DFT results

According to r2SCAN, KB$_{2}$F$_{7}$ in Pa$\bar{3}$, no. 205 has a cell volume V of 524.0 Å³, a number of atoms in the cell of 40 and a volume per atom of 13.10 Å³. According to r2SCAN, HfCuSn in P6$_{3}$mc, no. 186 has a cell volume V (Z = 2) of 109.8 Å³. At the r2SCAN+rVV10 level, GaCrMoTe4 in P3 shows a cell volume V (Z = 10) of 1943 Å³. At the r2SCAN level, Tm2S3 in Ia-3 shows a cell volume V (Z = 16) of 1947 Å³ and a volume per atom of 24.34 Å³. At the EAM (force field) level, TiW2Ta2 in Cm shows a cell volume V of 170.3 Å³, a number of atoms in the cell of 10 and a volume per atom of 17.03 Å³. At the HSE06 level, Ca6PbO8 in Fm-3m shows a cell volume V (60 atoms) of 882.0 Å³. According to r2SCAN, CuHf$_{2}$Sb$_{3}$ in P$\bar{4}$m2, no. 115 has a cell volume V of 130.2 Å³ and a number of atoms in the cell of 6. At the r2SCAN+D3 level, Ca5(PO4)3F in P63/m shows a cell volume V of 514.5 Å³ and a number of atoms in the cell of 42. At the r2SCAN level, Ac$_{5}$OsS$_{4}$ in C2/m, no. 12 shows a cell volume V (Z = 2) of 589.0 Å³ and a volume per atom of 29.45 Å³. At the r2SCAN level, Ba$_{2}$MgCaSe$_{4}$ in P2/m, no. 10 shows a cell volume V (Z = 1) of 236.8 Å³. At the r2SCAN level, YMg$_{5}$ in P4/mmm, no. 123 shows a cell volume V (Z = 1) of 145.0 Å³. According to PET-MAD-S 1.6 (machine-learned potential), TaNbW6Si6Ge2 in Fmm2 has a cell volume V of 961.4 Å³ and a number of atoms in the cell of 64. According to PBEsol, In$_{6}$N$_{5}$As in P31m, no. 157 has a cell volume V (12 atoms) of 205.2 Å³. According to HSE06, ZrSiO$_{4}$ in I4$_{1}$/amd, no. 141 has a cell volume V (24 atoms) of 261.4 Å³. According to r2SCAN, CaPd$_{2}$O$_{2}$(SeO$_{4}$) in P$\bar{1}$, no. 2 has a cell volume V (Z = 8) of 1110 Å³ and a volume per atom of 13.88 Å³. According to r2SCAN, Ca2MnRh3 in R-3m has a cell volume V (hexagonal axes) of 322.0 Å³ and a number of atoms in the cell of 18. According to r2SCAN, SrEuGa$_{4}$H$_{4}$ in P$\bar{3}$m1, no. 164 has a cell volume V of 151.9 Å³, a number of atoms in the cell of 10 and a volume per atom of 15.19 Å³. At the PBEsol level, SrAl$_{2}$ in P6/mmm, no. 191 (remark: doubtful) shows a cell volume V (3 atoms) of 77.04 Å³. At the r2SCAN level, Tm2Co3Si5 in C2/c shows a cell volume V of 570.0 Å³, a number of formula units Z of 4 and a volume per atom of 14.25 Å³. According to PBE, Al$_{2}$PN in P$\bar{4}$m2, no. 115 has a cell volume V of 60.21 Å³ and a number of atoms in the cell of 4. According to PET-OMAD-S (machine-learned potential), Hf$_{2}$WMo$_{3}$N$_{6}$ in P3m1, no. 156 has a cell volume V of 124.8 Å³, a number of formula units Z of 1 and a volume per atom of 10.40 Å³. At the r2SCAN+rVV10 level, CaPb$_{4}$Se$_{5}$ in I4/mmm, no. 139 shows a cell volume V of 568.8 Å³, a number of atoms in the cell of 20 and a volume per atom of 28.44 Å³. According to PBEsol, MoWO$_{6}$ in P4mm, no. 99 has a cell volume V of 111.5 Å³, a number of formula units Z of 1 and a volume per atom of 13.94 Å³. According to LDA, Au$_{2}$Cu in I4/mmm, no. 139 has a cell volume V (Z = 2) of 89.73 Å³ and a volume per atom of 14.96 Å³. According to r2SCAN, Ba$_{2}$Zn$_{7}$Tl in P$\bar{4}$m2, no. 115 has a cell volume V (Z = 1) of 230.7 Å³. According to r2SCAN+rVV10, C24H16F4I2N2 in P-1 has a cell volume V (48 atoms) of 526.1 Å³ and a volume per atom of 10.96 Å³. At the r2SCAN level, SnNb2O7 in C2/c shows a cell volume V of 483.2 Å³ and a number of atoms in the cell of 40. At the r2SCAN+rVV10 level, elpasolite BiNaRb2F6 shows a cell volume V (40 atoms) of 708.8 Å³. According to r2SCAN, Hf$_{4}$WRu in P4/mmm, no. 123 has a cell volume V (6 atoms) of 114.2 Å³. According to r2SCAN, L12 Cu$_{3}$Au has a cell volume V (4 atoms) of 52.08 Å³. At the r2SCAN level, LaC in P$\bar{1}$, no. 2 shows a cell volume V (Z = 2) of 101.1 Å³. At the PBEsol level, Au$_{2}$Cl$_{3}$ in R$\bar{3}$c, no. 167 shows a cell volume V (hexagonal axes, 30 atoms) of 681.6 Å³.